compound, space group, functional, remark, result
tetragonal MgNi12Al3, "P4/mmm, #123", r2SCAN, -, mass density 7.54 g/cm3; decomposition energy (negative if stable) 24 meV atom⁻¹; E_coh per atom 4.60 eV/atom; Fermi-level density of states 0.50 per eV per atom
triclinic Sr8Y3Cu8Nb4O29(BO3), "P1, #1", r²SCAN+U, -, mass density 5.69 g/cm3; decomposition energy (negative if stable) 77 meV atom⁻¹
amorphous Mo56Fe27Zr11W6 alloy, -, r2SCAN, a learned potential made the glass; some cells are partly ordered, ρ 9.56 g/cm3
amorphous 59SiO2–25.4CaO–8.1B2O3–7.5Al2O3 (mol%), -, r²SCAN+rVV10, a learned potential made the glass, ρ 2.46 g/cm3
In3SnTe3I2, P3m1, r²SCAN+rVV10, -, mass density 5.43 g/cm3; decomposition energy (negative if stable) 7 meV atom⁻¹; E_coh per atom 2.89 eV/atom
rhombohedral CoPt2IrTe6, "R3m, #160", PBEsol, -, mass density 10.31 g/cm3; Fermi-level density of states 0.59 per eV per atom
orthorhombic ordered Mg0.5Zn0.5HfAl4, "Pmmm, #47", r2SCAN, -, mass density 5.47 g/cm3; decomposition energy (negative if stable) 51 meV atom⁻¹; E_coh per atom 3.98 eV/atom; Fermi-level density of states 0.36 per eV per atom
rhombohedral Na3Ag3W2O6F6, "R-3, #148", r2SCAN, -, mass density 5.97 g/cm3; decomposition energy (negative if stable) -24 meV atom⁻¹; E_coh per atom 4.71 eV/atom
rhombohedral BaGe(BO3)2, "R-3c, #167", r²SCAN+rVV10, -, mass density 4.70 g/cm3; decomposition energy (negative if stable) 27 meV atom⁻¹; E_coh per atom 6.23 eV/atom
tetragonal Mg2Y2Ag3Au, "I4mm, #107", r2SCAN, -, mass density 7.423 g/cm3; mean nearest-neighbour distance 2.933 Å; length of lattice vector a 4.881 Å; cell parameter along the c axis 14.03 Å; average distance between Au and its 14 nearest neighbours 3.200 Å; average distance between Ag and its 14 nearest neighbours 3.209 Å
Ga2AlN3, Imm2, r2SCAN, -, mass density 5.22 g/cm3; decomposition energy (negative if stable) 13 meV atom⁻¹; E_coh per atom 4.91 eV/atom
cubic Cs2AgScF6, "Fm-3m, #225", r²SCAN+rVV10, -, mass density 5.01 g/cm3; decomposition energy (negative if stable) -19 meV atom⁻¹; E_coh per atom 4.66 eV/atom
a-Si0.68Sr0.27Al0.05O0.51N0.797, -, r²SCAN+rVV10, a learned potential made the glass, ρ 3.404 g/cm3; Young's modulus (Y) 121.774 GPa; average coordination number of the cations 4.747; average bond length 2.087 Å; formation energy per atom -1.923 eV/atom
Cr4AuGaC2, P-6m2, r2SCAN, -, mass density 8.49 g/cm3
NdNiSb2, P4/nmm, r2SCAN, -, mass density 7.86 g/cm3
monoclinic Ba2RuO6, "C2/m, #12", r2SCAN, -, mass density 5.78 g/cm3; decomposition energy (negative if stable) 6 meV atom⁻¹; E_coh per atom 4.97 eV/atom; Fermi-level density of states 0.38 per eV per atom
amorphous 54.1Ta2O5–26.1La2O3–10.8SiO2–9HfO2 (mol%), -, r²SCAN+rVV10, a learned potential made the glass, ρ 7.298 g/cm3; Young's modulus (Y) 93.035 GPa; average coordination number of the cations 6.241; average bond length 2.171 Å; formation energy per atom -3.295 eV/atom
monoclinic CuN4H12I4, "C2/m, #12", r²SCAN+rVV10, -, mass density 3.39 g/cm3
BiAl15As16S48, Cm, optB86b-vdW, -, mass density 3.20 g/cm3; decomposition energy (negative if stable) 51 meV atom⁻¹
monoclinic HfCO4, "P2_1, #4", r²SCAN+rVV10, -, mass density 5.72 g/cm3; decomposition energy (negative if stable) 67 meV atom⁻¹; E_coh per atom 6.86 eV/atom
monoclinic MnAsSe4, "C2/m, #12", r²SCAN+rVV10, -, mass density 5.54 g/cm3; decomposition energy (negative if stable) 46 meV atom⁻¹; E_coh per atom 3.23 eV/atom; Fermi-level density of states 0.25 per eV per atom
amorphous 37In2O3–63ZnO (mol%), -, r²SCAN+rVV10, a learned potential made the glass, ρ 6.410 g/cm3; Young's modulus (Y) 98.664 GPa; average coordination number of the cations 4.925; average bond length 2.091 Å; formation energy per atom -1.669 eV/atom
orthorhombic MgMnB4, "Cmmm, #65", r2SCAN, -, mass density 3.90 g/cm3; decomposition energy (negative if stable) 7 meV atom⁻¹; E_coh per atom 5.24 eV/atom; Fermi-level density of states 0.09 per eV per atom
amorphous 67.6Al2O3–22.9La2O3–9.5SiO2 (mol%), -, a learned potential, -, ρ 3.898 g/cm3; atomic number density ρ0 75.705 atoms/nm³; average coordination number of the cations 4.948